Calculated properties

r²SCAN+rVV10 run on Rb2Hg2PdBr4Cl4 in C2/m finished: Pd–Cl nearest-neighbor distance = 2.32 Å, Hg–Br nearest-neighbor distance = 2.47 Å, Rb–Cl nearest-neighbor distance = 3.34 Å
HSE run on V5Co in P2/m finished: density of states within about 0.4 eV of the Fermi energy = 0.641 states/eV per atom